Calculated properties

Ca3 O4 Zn1 [Cmmm], hole carriers
functional: r2SCAN+SOC
thermoelectric power (TEP) at 600 K with doping of 1e+18 per cubic centimetre: 830 μV K⁻¹
thermoelectric power (TEP) at 600 K with doping of 1e+19 per cubic centimetre: 632 μV K⁻¹
thermoelectric power (TEP) at 600 K with doping of 1e+20 per cubic centimetre: 435 μV K⁻¹
thermoelectric power (TEP) at 600 K with doping of 1e+21 per cubic centimetre: 249 μV K⁻¹